Computed values

Task: estimate the rSCAN result for CrN8W7 in P3m1, no. 156.
Answer: unit-cell volume (16 atoms) 157.8 Å³ and volume per atom 9.864 Å³

Task: estimate the HSE06 hybrid DFT result for PbZrSe3 in Pm-3m.
Answer: unit-cell volume (Z = 1) 140.2 Å³

Task: estimate the PBE+D3(BJ) result for HfMoSe4 in P-3m1.
Answer: unit-cell volume (12 atoms) 262.2 Å³

Q: What does PET-OMat-S (machine-learned potential) give for Zr4TiN5 in R-3m?
A: The unit-cell volume (hexagonal axes) is 349.3 Å³ and the number of formula units Z is 3.

Task: estimate the DFT (PBE) result for CuH3Zn in Pm-3m, no. 221.
Answer: unit-cell volume (Z = 1) 43.53 Å³ and volume per atom 8.706 Å³

Task: estimate the r2SCAN meta-GGA result for C4Er4Ni13 in Cmmm, no. 65.
Answer: unit-cell volume (42 atoms) 522.9 Å³

Task: estimate the PET-OMat-S (machine-learned potential) result for L12 FeNi3 in Pm-3m, no. 221.
Answer: unit-cell volume (Z = 1) 44.03 Å³

Q: What does MACE-MPA-0+D3(BJ) (machine-learned potential) give for Ag2Ba2Bi2S5Se in Pm, no. 6?
A: The unit-cell volume is 314.1 Å³ and the number of formula units Z is 1.

Q: What does DFT (PBEsol) give for Ga5N2P3 in Imm2, no. 44?
A: The unit-cell volume (20 atoms) is 323.2 Å³.

Q: What does DFT (PBEsol) give for TiSi2-type Ge2Ti?
A: The unit-cell volume is 372.0 Å³ and the number of atoms in the cell is 24.

Q: What does SevenNet-0 (machine-learned potential) give for Ca2CdAs2 in Cmc21?
A: The unit-cell volume is 521.2 Å³ and the number of atoms in the cell is 20.

Task: estimate the DFT (PBE) result for La2O3 in P6/mmm.
Answer: unit-cell volume 115.3 Å³ and number of atoms in the cell 5

Task: estimate the DFT (PBE) result for w-InN.
Answer: unit-cell volume (Z = 2) 65.18 Å³

Q: What does MACE-MPA-0 (machine-learned potential) give for CrF4In in P-43m, no. 215?
A: The unit-cell volume is 135.0 Å³ and the number of atoms in the cell is 6.

Task: estimate the DFT (PBEsol) result for MgZn2S3 in Pmn21.
Answer: unit-cell volume 243.3 Å³, number of formula units Z 2 and volume per atom 20.28 Å³

Q: What does DFT-LDA give for MgZnTe2 in P-4m2?
A: The unit-cell volume is 120.4 Å³, the number of formula units Z is 1 and the volume per atom is 30.09 Å³.